| compound | symmetry | system | method | remark | result |
|---|---|---|---|---|---|
| MgZnSe2 | Cm | electrons | HSE06 + SOC | - | Seebeck coefficient α for a doping density of 1e+18/cm³ at 900 K -415 uV/K; Seebeck coefficient α for a doping density of 1e+19/cm³ at 900 K -225 uV/K; Seebeck coefficient α for a doping density of 1e+20/cm³ at 900 K -79 uV/K |
| KMgH3 | Pm-3m | electrons | HSE06 + SOC | - | Seebeck coefficient α for a doping density of 1e+18/cm³ at 900 K -503 uV/K; Seebeck coefficient α for a doping density of 1e+19/cm³ at 900 K -307 uV/K; Seebeck coefficient α for a doping density of 1e+20/cm³ at 900 K -131 uV/K |
| Zr₂N₂Se | P6₃/mmc | electrons in the conduction band | r2SCAN + SOC | The undoped crystal's own electrons and holes change the coefficient by 10 μV/K or more up to 10¹⁹ per cm³ at 900 K, and the second set's often at heavier doping and lower temperature too. Those values hang on the gap, and on giving electrons and holes the same relaxation time. r2SCAN usually makes a gap too narrow | Seebeck coefficient α for a doping density of 1e+18/cm³ at 900 K -286 uV/K; Seebeck coefficient α for a doping density of 1e+19/cm³ at 900 K -385 uV/K; Seebeck coefficient α for a doping density of 1e+20/cm³ at 900 K -206 uV/K; Seebeck coefficient α for a doping density of 1e+21/cm³ at 900 K -70 uV/K |
| silver aluminum fluoride (Ag₂AlF₅) | Immm | electrons in the conduction band | r2SCAN + SOC | - | Seebeck coefficient α for a doping density of 1e+18/cm³ at 900 K -567 uV/K; Seebeck coefficient α for a doping density of 1e+19/cm³ at 900 K -370 uV/K; Seebeck coefficient α for a doping density of 1e+20/cm³ at 900 K -183 uV/K |
| lithium tantalum niobium oxide (Li₂TaNbO₆) | P4mm | p-type conduction | HSE06 + SOC | - | Seebeck coefficient α for a doping density of 1e+18/cm³ at 900 K 816 uV/K; Seebeck coefficient α for a doping density of 1e+19/cm³ at 900 K 618 uV/K; Seebeck coefficient α for a doping density of 1e+20/cm³ at 900 K 419 uV/K; Seebeck coefficient α for a doping density of 1e+21/cm³ at 900 K 222 uV/K |
| lanthanum yttrium indium telluride (LaY₂In₃Te₆) | C2/m | electrons in the conduction band | r2SCAN + SOC | The undoped crystal's own electrons and holes change the coefficient by 10 μV/K or more up to 10¹⁸ per cm³ at 300 K, up to 10²⁰ at 600 K and up to 10²⁰ at 900 K, and the second set's often at heavier doping and lower temperature too. Those values, of which some even have their sign reversed, hang on the gap, and on giving electrons and holes the same relaxation time. r2SCAN usually makes a gap too narrow. HSE06 gives these bands a gap of 0.28 eV | Seebeck coefficient α for a doping density of 1e+18/cm³ at 900 K 47 uV/K; Seebeck coefficient α for a doping density of 1e+19/cm³ at 900 K 8 uV/K; Seebeck coefficient α for a doping density of 1e+20/cm³ at 900 K -229 uV/K; Seebeck coefficient α for a doping density of 1e+21/cm³ at 900 K -133 uV/K |
| cesium zirconium selenide (Cs₂ZrSe₃) | Cmcm | electrons in the conduction band | HSE06 + SOC | - | Seebeck coefficient α for a doping density of 1e+18/cm³ at 900 K -670 uV/K; Seebeck coefficient α for a doping density of 1e+19/cm³ at 900 K -471 uV/K; Seebeck coefficient α for a doping density of 1e+20/cm³ at 900 K -272 uV/K; Seebeck coefficient α for a doping density of 1e+21/cm³ at 900 K -64 uV/K |
| barium calcium germanide (BaCaGe) | Pnma | electrons in the conduction band | HSE06 + SOC | - | Seebeck coefficient α for a doping density of 1e+18/cm³ at 900 K -305 uV/K; Seebeck coefficient α for a doping density of 1e+19/cm³ at 900 K -328 uV/K; Seebeck coefficient α for a doping density of 1e+20/cm³ at 900 K -171 uV/K; Seebeck coefficient α for a doping density of 1e+21/cm³ at 900 K -78 uV/K |
| calcium cadmium germanide (CaCdGe) | P-62m | p-type conduction | HSE06 + SOC | - | Seebeck coefficient α for a doping density of 1e+18/cm³ at 900 K -71 uV/K; Seebeck coefficient α for a doping density of 1e+19/cm³ at 900 K -66 uV/K; Seebeck coefficient α for a doping density of 1e+20/cm³ at 900 K -11 uV/K; Seebeck coefficient α for a doping density of 1e+21/cm³ at 900 K 59 uV/K |
| lanthanum niobium oxide (LaNb₇O₁₉) | P321 | electrons in the conduction band | HSE06 + SOC | - | Seebeck coefficient α for a doping density of 1e+18/cm³ at 900 K -709 uV/K; Seebeck coefficient α for a doping density of 1e+19/cm³ at 900 K -510 uV/K; Seebeck coefficient α for a doping density of 1e+20/cm³ at 900 K -311 uV/K; Seebeck coefficient α for a doping density of 1e+21/cm³ at 900 K -111 uV/K |
| Ba₃Ge₂B₆O₁₆ | P-1 | p-type conduction | HSE06 + SOC | The holes are so heavy that they may hop rather than move in bands, which the calculation assumes | Seebeck coefficient α for a doping density of 1e+18/cm³ at 900 K 797 uV/K; Seebeck coefficient α for a doping density of 1e+19/cm³ at 900 K 598 uV/K; Seebeck coefficient α for a doping density of 1e+20/cm³ at 900 K 400 uV/K; Seebeck coefficient α for a doping density of 1e+21/cm³ at 900 K 199 uV/K |
| Al₃CuAs₂Se₂ | P-4m2 | electrons in the conduction band | r2SCAN + SOC | - | Seebeck coefficient α for a doping density of 1e+18/cm³ at 900 K -641 uV/K; Seebeck coefficient α for a doping density of 1e+19/cm³ at 900 K -444 uV/K; Seebeck coefficient α for a doping density of 1e+20/cm³ at 900 K -251 uV/K; Seebeck coefficient α for a doping density of 1e+21/cm³ at 900 K -101 uV/K |
| Ag₃PSe₄ | I-42m | p-type conduction | HSE06 + SOC | - | Seebeck coefficient α for a doping density of 1e+18/cm³ at 900 K 787 uV/K; Seebeck coefficient α for a doping density of 1e+19/cm³ at 900 K 595 uV/K; Seebeck coefficient α for a doping density of 1e+20/cm³ at 900 K 397 uV/K; Seebeck coefficient α for a doping density of 1e+21/cm³ at 900 K 200 uV/K |
| Cd₂Mg₂Te₃Se | C2 | p-type conduction | r2SCAN + SOC | - | Seebeck coefficient α for a doping density of 1e+18/cm³ at 900 K 681 uV/K; Seebeck coefficient α for a doping density of 1e+19/cm³ at 900 K 483 uV/K; Seebeck coefficient α for a doping density of 1e+20/cm³ at 900 K 290 uV/K; Seebeck coefficient α for a doping density of 1e+21/cm³ at 900 K 122 uV/K |
| sodium lithium silicide (NaLi₃Si₆) | Pnma | p-type conduction | HSE06 + SOC | - | Seebeck coefficient α for a doping density of 1e+19/cm³ at 900 K 190 uV/K; Seebeck coefficient α for a doping density of 1e+20/cm³ at 900 K 173 uV/K; Seebeck coefficient α for a doping density of 1e+21/cm³ at 900 K 53 uV/K |
| intermetallic ZrPdSn | F-43m | electrons in the conduction band | r2SCAN + SOC | The undoped crystal's own electrons and holes change the coefficient by 10 μV/K or more up to 10¹⁸ per cm³ at 600 K and up to 10¹⁹ at 900 K, and the second set's often at heavier doping and lower temperature too. Those values hang on the gap, and on giving electrons and holes the same relaxation time. HSE06 gives these bands a gap of 0.63 eV | Seebeck coefficient α for a doping density of 1e+18/cm³ at 900 K -108 uV/K; Seebeck coefficient α for a doping density of 1e+19/cm³ at 900 K -250 uV/K; Seebeck coefficient α for a doping density of 1e+20/cm³ at 900 K -291 uV/K; Seebeck coefficient α for a doping density of 1e+21/cm³ at 900 K -124 uV/K |
| LaAgO2 | R-3m | electrons | HSE06 + SOC | - | Seebeck coefficient α for a doping density of 1e+18/cm³ at 900 K -724 uV/K; Seebeck coefficient α for a doping density of 1e+19/cm³ at 900 K -526 uV/K; Seebeck coefficient α for a doping density of 1e+20/cm³ at 900 K -330 uV/K; Seebeck coefficient α for a doping density of 1e+21/cm³ at 900 K -150 uV/K |
| yttrium bismuth oxide (Y₃BiO₆) | Cmc2₁ | p-type conduction | r2SCAN + SOC | - | Seebeck coefficient α for a doping density of 1e+18/cm³ at 900 K 724 uV/K; Seebeck coefficient α for a doping density of 1e+19/cm³ at 900 K 526 uV/K; Seebeck coefficient α for a doping density of 1e+20/cm³ at 900 K 330 uV/K; Seebeck coefficient α for a doping density of 1e+21/cm³ at 900 K 145 uV/K |
| cesium bromide (CsBr₃) | Pnma | electrons in the conduction band | HSE06 + SOC | The electrons are so heavy that they may hop rather than move in bands, which the calculation assumes | Seebeck coefficient α for a doping density of 1e+18/cm³ at 900 K -801 uV/K; Seebeck coefficient α for a doping density of 1e+19/cm³ at 900 K -603 uV/K; Seebeck coefficient α for a doping density of 1e+20/cm³ at 900 K -404 uV/K; Seebeck coefficient α for a doping density of 1e+21/cm³ at 900 K -201 uV/K |
| palladium copper nitride (PdCu₃N) | Pm-3m | electrons in the conduction band | r2SCAN + SOC | The undoped crystal's own electrons and holes change the coefficient by 10 μV/K or more up to 10²⁰ per cm³ at 300 K, up to 10²¹ at 600 K and up to 10²¹ at 900 K, and the second set's often at heavier doping and lower temperature too. Those values, of which some even have their sign reversed, hang on the overlap, and on giving electrons and holes the same relaxation time. r2SCAN can close a real gap. HSE06 gives these bands no gap | Seebeck coefficient α for a doping density of 1e+18/cm³ at 900 K -20 uV/K; Seebeck coefficient α for a doping density of 1e+19/cm³ at 900 K -22 uV/K; Seebeck coefficient α for a doping density of 1e+20/cm³ at 900 K -32 uV/K; Seebeck coefficient α for a doping density of 1e+21/cm³ at 900 K -93 uV/K |
| Sr₃SeS₂ | P-3m1 | p-type conduction | r2SCAN + SOC | - | Seebeck coefficient α for a doping density of 1e+18/cm³ at 900 K 686 uV/K; Seebeck coefficient α for a doping density of 1e+19/cm³ at 900 K 488 uV/K; Seebeck coefficient α for a doping density of 1e+20/cm³ at 900 K 296 uV/K; Seebeck coefficient α for a doping density of 1e+21/cm³ at 900 K 137 uV/K |
| lead zirconium titanium oxide (Pb₃ZrTi₂O₉) | Pmm2 | p-type conduction | HSE06 + SOC | - | Seebeck coefficient α for a doping density of 1e+18/cm³ at 900 K 631 uV/K; Seebeck coefficient α for a doping density of 1e+19/cm³ at 900 K 433 uV/K; Seebeck coefficient α for a doping density of 1e+20/cm³ at 900 K 241 uV/K; Seebeck coefficient α for a doping density of 1e+21/cm³ at 900 K 86 uV/K |
| strontium aluminum antimonide (Sr₃AlSb₃) | Cmce | p-type conduction | HSE06 + SOC | - | Seebeck coefficient α for a doping density of 1e+18/cm³ at 900 K 453 uV/K; Seebeck coefficient α for a doping density of 1e+19/cm³ at 900 K 408 uV/K; Seebeck coefficient α for a doping density of 1e+20/cm³ at 900 K 219 uV/K; Seebeck coefficient α for a doping density of 1e+21/cm³ at 900 K 61 uV/K |
| aluminum vanadium oxide (AlV₃O₉) | C2/c | p-type conduction | HSE06 + SOC | The holes are so heavy that they may hop rather than move in bands, which the calculation assumes | Seebeck coefficient α for a doping density of 1e+18/cm³ at 900 K 820 uV/K; Seebeck coefficient α for a doping density of 1e+19/cm³ at 900 K 622 uV/K; Seebeck coefficient α for a doping density of 1e+20/cm³ at 900 K 423 uV/K; Seebeck coefficient α for a doping density of 1e+21/cm³ at 900 K 223 uV/K |
| Ca2TiSiO6 | Fm-3m | electrons | r2SCAN + SOC | - | Seebeck coefficient α for a doping density of 1e+18/cm³ at 900 K -820 uV/K; Seebeck coefficient α for a doping density of 1e+19/cm³ at 900 K -622 uV/K; Seebeck coefficient α for a doping density of 1e+20/cm³ at 900 K -424 uV/K; Seebeck coefficient α for a doping density of 1e+21/cm³ at 900 K -231 uV/K |
| potassium silver phosphide (K₂AgP) | Cmcm | p-type conduction | r2SCAN + SOC | The undoped crystal's own electrons and holes change the coefficient by 10 μV/K or more up to 10¹⁸ per cm³ at 900 K, and the second set's often at heavier doping and lower temperature too. Those values hang on the gap, and on giving electrons and holes the same relaxation time. r2SCAN usually makes a gap too narrow. HSE06 gives these bands a gap of 1.83 eV | Seebeck coefficient α for a doping density of 1e+18/cm³ at 900 K 813 uV/K; Seebeck coefficient α for a doping density of 1e+19/cm³ at 900 K 625 uV/K; Seebeck coefficient α for a doping density of 1e+20/cm³ at 900 K 427 uV/K; Seebeck coefficient α for a doping density of 1e+21/cm³ at 900 K 232 uV/K |
| TiP-type HfAs | P6₃/mmc | p-type conduction | r2SCAN + SOC | The undoped crystal's own electrons and holes change the coefficient by 10 μV/K or more up to 10²¹ per cm³ at 300 K, up to 10²¹ at 600 K and up to 10²¹ at 900 K, and the second set's often at heavier doping and lower temperature too. Those values, of which some even have their sign reversed, hang on the overlap, and on giving electrons and holes the same relaxation time. r2SCAN can close a real gap. HSE06 gives these bands no gap | Seebeck coefficient α for a doping density of 1e+18/cm³ at 900 K -26 uV/K; Seebeck coefficient α for a doping density of 1e+19/cm³ at 900 K -26 uV/K; Seebeck coefficient α for a doping density of 1e+20/cm³ at 900 K -24 uV/K |
| La₄N₂S₃ | C2/m | electrons in the conduction band | r2SCAN + SOC | - | Seebeck coefficient α for a doping density of 1e+18/cm³ at 900 K -669 uV/K; Seebeck coefficient α for a doping density of 1e+19/cm³ at 900 K -471 uV/K; Seebeck coefficient α for a doping density of 1e+20/cm³ at 900 K -273 uV/K; Seebeck coefficient α for a doping density of 1e+21/cm³ at 900 K -83 uV/K |
| magnesium cadmium tin phosphide (MgCdSn₂P₄) | I-4 | electrons in the conduction band | HSE06 + SOC | - | Seebeck coefficient α for a doping density of 1e+18/cm³ at 900 K -402 uV/K; Seebeck coefficient α for a doping density of 1e+19/cm³ at 900 K -220 uV/K; Seebeck coefficient α for a doping density of 1e+20/cm³ at 900 K -138 uV/K |
| beryllium zinc tin arsenide (BeZnSn₂As₄) | I-42m | electrons in the conduction band | r2SCAN + SOC | The undoped crystal's own electrons and holes change the coefficient by 10 μV/K or more up to 10¹⁸ per cm³ at 600 K and up to 10¹⁹ at 900 K, and the second set's often at heavier doping and lower temperature too. Those values hang on the gap, and on giving electrons and holes the same relaxation time. r2SCAN usually makes a gap too narrow. HSE06 gives these bands a gap of 0.73 eV | Seebeck coefficient α for a doping density of 1e+18/cm³ at 900 K -207 uV/K; Seebeck coefficient α for a doping density of 1e+19/cm³ at 900 K -266 uV/K; Seebeck coefficient α for a doping density of 1e+20/cm³ at 900 K -135 uV/K |
| strontium yttrium oxide (SrY₂O₄) | Fd-3m | electrons in the conduction band | HSE06 + SOC | - | Seebeck coefficient α for a doping density of 1e+18/cm³ at 900 K -541 uV/K; Seebeck coefficient α for a doping density of 1e+19/cm³ at 900 K -345 uV/K; Seebeck coefficient α for a doping density of 1e+20/cm³ at 900 K -166 uV/K |
| cation-ordered rock-salt NbLi₃O₄ | - | p-type conduction | r2SCAN + SOC | The holes are so heavy that they may hop rather than move in bands, which the calculation assumes | Seebeck coefficient α for a doping density of 1e+18/cm³ at 900 K 931 uV/K; Seebeck coefficient α for a doping density of 1e+19/cm³ at 900 K 733 uV/K; Seebeck coefficient α for a doping density of 1e+20/cm³ at 900 K 534 uV/K; Seebeck coefficient α for a doping density of 1e+21/cm³ at 900 K 336 uV/K |